With r²SCAN+rVV10 with HSE06 band edges, we obtain for the Se vacancy in SrIn2Se4 (space group Fddd) (Wyckoff position 32h (0.0, 0.09, 0.5), at the chemical potential limit most favourable to the defect) (remark: further charges may be stable) a formation energy with the Fermi level at midgap of 1.46 eV. Calculations on an interstitial Li atom in cubic BaF2 (in the growth regime where the defect forms most readily) with r²SCAN with HSE06 band edges (remark: further charges may be stable) yield a charge-state +1 formation energy (EF at the VB maximum) of -5.65 eV and a charge-state 0 formation energy (EF at the VB maximum) of 2.08 eV. With r²SCAN+rVV10, we obtain for RbHg2Se2I (space group Cmcm) an energy above the ground-state hull of 78 meV/atom, an atomisation energy per atom of 2.19 eV per atom, a crystallographic density Dx of 5.70 g/cm3 and an E_form (SOC) of -0.661 eV per atom. With r²SCAN+U, we obtain for La4MgMn3O12 (space group P-1) an electron occupation of the 2p subshell per oxygen atom of 4.9 and an occupied O 2p band centre relative to EF of -3.97 eV. With r2SCAN, we obtain for a (01-12) slab of LuCuO2 (space group R-3m) a r2SCAN molecular adsorption energy of H2 of -0.14 eV. With r2SCAN, we obtain for YPdPt2Ge2 (space group P-3m1) a mean net atomic charge of Y from Bader analysis of 1.88 e, a mean net atomic charge of Pd from Bader analysis of -0.15 e, a mean net atomic charge of Pt from Bader analysis of -1.19 e and a mean net atomic charge of Ge from Bader analysis of 0.33 e. With r2SCAN, we obtain for PbZrO3 (space group Imma) a hole mass along the a-axis of 0.73 m₀, a hole effective mass along b of 0.95 m₀ and an effective hole mass along the crystallographic c axis of 1.0 m₀. With r2SCAN, we obtain for Mo6Fe7 (space group R-3m) an average QTAIM atomic volume of Mo of 15.2 Å^3 and an average QTAIM atomic volume of Fe of 11.6 Å^3.